Calculated properties

Formula	Symmetry	Functional	Result
Cs3Ga3Sb2AsH3	R3	PET-MAD-S 1.6 (machine-learned potential)	cell volume (hexagonal axes, 36 atoms) 964.1 Å³
NbCoP	Pnma	DFT-PBE	cell volume 154.6 Å³; number of formula units Z 4
O2TeY2	P-3m1	DFT-r2SCAN	cell volume 95.10 Å³; number of formula units Z 1
BaFeNiO5Y	P4mm	DFT-r2SCAN	cell volume (9 atoms) 114.1 Å³
N2Zr3	R-3c	optB86b-vdW	cell volume (hexagonal axes, 30 atoms) 430.3 Å³
Sm5Pt2Te2	Cmcm	DFT-r2SCAN	cell volume (Z = 4) 1002 Å³
AlMn5Si2	I4/mmm	DFT-r2SCAN	cell volume (16 atoms) 180.0 Å³; volume per atom 11.25 Å³
AgCa3Ga2	P4/mmm	LAK	cell volume 153.7 Å³; number of atoms in the cell 6
Ru	-	DFT-r2SCAN	cell volume (2 atoms) 26.98 Å³
ClOV	Pmmn	DFT-HSE06	cell volume (Z = 2) 111.2 Å³
S3Sc2	Fddd	DFT-r2SCAN	cell volume (Z = 16) 1708 Å³
As2K2Mn	Ibam	DFT-r2SCAN	cell volume 602.8 Å³; number of atoms in the cell 20
Ba2Sr2Zn	I4/mmm	DFT-r2SCAN	cell volume (10 atoms) 492.0 Å³
AlIn2LuS6	R3	DFT (LDA)	cell volume (hexagonal axes) 614.5 Å³; number of formula units Z 3
F6MgTi	P-31c	DFT-r2SCAN	cell volume (Z = 2) 192.4 Å³
VSiC2	P3m1	DFT-PBEsol	cell volume (8 atoms) 86.03 Å³
Cs3BI6	P3	DFT-r2SCAN	cell volume (10 atoms) 493.0 Å³
SnReS2Se2	P3m1	PBE+D3(BJ)	cell volume 125.3 Å³; number of atoms in the cell 6; volume per atom 20.89 Å³
HgMgS2	R-3m	r2SCAN+D3(BJ)	cell volume (hexagonal axes) 283.3 Å³; number of formula units Z 3
Ag3SiS4	I-42m	r2SCAN+rVV10	cell volume 341.9 Å³; number of atoms in the cell 16
Al3Ga2Ta	P-4m2	DFT-HSE06	cell volume (6 atoms) 101.5 Å³
CrI4Li2	C2/m	SevenNet-l3i5 (machine-learned potential)	cell volume 440.6 Å³; number of atoms in the cell 14
FeInRh2	P4/mmm	DFT-r2SCAN	cell volume 59.60 Å³; number of atoms in the cell 4
Dy(OH)2Br	P21/m	r2SCAN+rVV10	cell volume (Z = 2) 148.6 Å³
B2CTa3	Amm2	DFT-r2SCAN	cell volume 289.1 Å³; number of atoms in the cell 24
CaGa8Sr	Cmmm	PET-OMAD-S (machine-learned potential)	cell volume (20 atoms) 401.7 Å³; volume per atom 20.08 Å³
AlAs2In2N	I-4m2	MACE-MPA-0 (machine-learned potential)	cell volume (Z = 2) 267.7 Å³
BGa3N8Sb4	Pm	DFT-PBE	cell volume 263.5 Å³; number of formula units Z 1; volume per atom 16.47 Å³
rock-salt SnSb	Fm-3m	r2SCAN+D3(BJ)	cell volume (Z = 4) 226.5 Å³
S4SnTa	P2/m	r2SCAN+D3(BJ)	cell volume 131.5 Å³; number of formula units Z 1; volume per atom 21.92 Å³
CuAu-ordered GaInP2	-	DFT-HSE06	cell volume (4 atoms) 91.68 Å³; volume per atom 22.92 Å³
PSc2Se	R-3m	DFT-r2SCAN	cell volume (hexagonal axes, 12 atoms) 235.3 Å³